Calculated properties

r2SCAN+SOC gives LiHgAsCl6 in C2, #5 a valence-band spin splitting of 40 meV and a magnitude of the conduction-band spin splitting of 39 meV.

r2SCAN+SOC gives LiPb2Br4Cl in C2/m, #12 a valence-band spin splitting of 0.00 meV, a spin-splitting coefficient αVB of 0.00 eV Å, a magnitude of the conduction-band spin splitting of 0.00 meV and a conduction-band spin-splitting constant α of 0.00 eV Å.

r2SCAN+SOC predicts that TlYSiS4 in P21/m, #11 has a valence-band spin splitting of 0.00 meV, a spin-splitting coefficient αVB of 0.00 eV Å, a magnitude of the conduction-band spin splitting of 0.00 meV and a conduction-band spin-splitting constant α of 0.00 eV Å.

r2SCAN+SOC gives NaGaOSe in Pmc21 a valence-band spin splitting of 0.00 meV, a magnitude of the conduction-band spin splitting of 0.00 meV and a conduction-band spin-splitting constant α of 0.09 eV Å.

r2SCAN+SOC predicts that LaAuS2 in P21/m has a valence-band spin splitting of 0.00 meV, a spin-splitting coefficient αVB of 0.00 eV Å, a magnitude of the conduction-band spin splitting of 0.00 meV and a conduction-band spin-splitting constant α of 0.00 eV Å.

r2SCAN+SOC predicts that LaYH2I4 in P-6m2, #187 has a valence-band spin splitting of 4 meV and a magnitude of the conduction-band spin splitting of 0.00 meV.

r2SCAN+SOC gives Hg2SIBr in C2/m a valence-band spin splitting of 0.00 meV, a spin-splitting coefficient αVB of 0.00 eV Å, a magnitude of the conduction-band spin splitting of 0.00 meV and a conduction-band spin-splitting constant α of 0.00 eV Å.

r2SCAN+SOC gives C4H18N2O9P2Zn in P-1, #2 a valence-band spin splitting of 0.00 meV, a spin-splitting coefficient αVB of 0.00 eV Å, a magnitude of the conduction-band spin splitting of 0.00 meV and a conduction-band spin-splitting constant α of 0.00 eV Å.